Calculated properties

Cu3SbS4 (No. 215), W_{Sb}, 1/4 substitution | GAM | N(E) within ~0.4 eV of E_F: 0.208 states/eV per atom
Ca3Ga2P4 (No. 15) | r²SCAN | electron Fröhlich coupling constant: 0.890 | stabilisation energy of the electron polaron: 30 meV | effective mass of the electron polaron: 0.53 mₑ | Fröhlich polaron coupling constant for holes: 0.744 | h⁺ polaron binding energy: 26 meV | effective mass of the hole polaron: 0.39 mₑ
AgAlTeSe (No. 9) | r²SCAN | powder SHG coefficient: 23.8 pm/V | d_max for E(2ω) ∥ E(ω): 42.9 pm/V | Miller's ratio: 0.115 pm/V
Ca3N2 (No. 164), (10-10)-plane biaxial strain: -2.4% | GGA-PBEsol | softest optical mode frequency at q = 0 (negative if unstable): 114.2 cm-1
BeO (P42/mnm), Be vacancy, in the growth that favours it most | r2SCAN with HSE06 band edges | formation energy with the Fermi level at midgap: 0.17 eV
AgCd2GaSe4 (No. 121) | r2SCAN+rVV10 | mean atomic volume: 26.4 Å^3/atom
InAlCr2O6 (No. 146) | r2SCAN+U | 1D u_rms(In) at 0 K: 0.032 Å | 1D u_rms(Al) at 0 K: 0.043 Å | 1D u_rms(Cr) at 0 K: 0.035 Å | 1D u_rms(O) at 0 K: 0.050 Å
CaFe2Si3 (No. 63) | r²SCAN | Fe–Si nearest-neighbor distance: 2.31 Å | Ca–Si nearest-neighbor distance: 3.08 Å
BiSiTe3 (No. 162), p-type conduction | r2SCAN with spin–orbit coupling (remark: The undoped crystal's own electrons and holes change the coefficient by 10 μV/K or more up to 10¹⁹ per cm³ at 600 K and up to 10¹⁹ at 900 K, and the second set's often at heavier doping and lower temperature too. Those values, of which some even have their sign reversed, hang on the gap, and on giving electrons and holes the same relaxation time. r2SCAN usually makes a gap too narrow. HSE06 gives these bands a gap of 0.34 eV) | S at carrier concentration 1e+18 cm⁻³ and T = 300 K: 356 uV/K | S at carrier concentration 1e+19 cm⁻³ and T = 300 K: 197 uV/K | S at carrier concentration 1e+20 cm⁻³ and T = 300 K: 107 uV/K | S at carrier concentration 1e+21 cm⁻³ and T = 300 K: 47 uV/K
ordered ReTe1.5S0.5 (No. 2) | r2SCAN+rVV10 | mean Bader basin volume V_Bader of Re: 15.7 Å3 | mean Bader basin volume V_Bader of Te: 30.0 Å3 | mean Bader basin volume V_Bader of S: 22.5 Å3
Ba2SnSbAs (No. 11) | r2SCAN with spin–orbit coupling (remark: The undoped crystal's own electrons and holes change the coefficient by 10 μV/K or more up to 10¹⁹ per cm³ at 300 K, up to 10²⁰ at 600 K and up to 10²⁰ at 900 K, and the second set's often at heavier doping and lower temperature too. Those values, of which some even have their sign reversed, hang on the gap, and on giving electrons and holes the same relaxation time. r2SCAN usually makes a gap too narrow. HSE06 gives these bands a gap of 0.28 eV) | intrinsic conductivity per unit relaxation time (σ/τ) at T = 300 K: 0.21 ×10¹⁸ per Ω m s | intrinsic conductivity per unit relaxation time (σ/τ) at T = 600 K: 1.3 ×10¹⁸ per Ω m s | intrinsic conductivity per unit relaxation time (σ/τ) at T = 900 K: 3.0 ×10¹⁸ per Ω m s
SrAgScTe3 (P21/m) | r2SCAN with spin–orbit coupling (remark: The undoped crystal's own electrons and holes change the coefficient by 10 μV/K or more up to 10¹⁸ per cm³ at 600 K and up to 10¹⁹ at 900 K, and the second set's often at heavier doping and lower temperature too. Those values hang on the gap, and on giving electrons and holes the same relaxation time. r2SCAN usually makes a gap too narrow. HSE06 gives these bands a gap of 0.81 eV) | intrinsic thermopower at 300 K with a scattering rate proportional to the density of states: 286 uV/K | intrinsic thermopower at 600 K with a scattering rate proportional to the density of states: 80 uV/K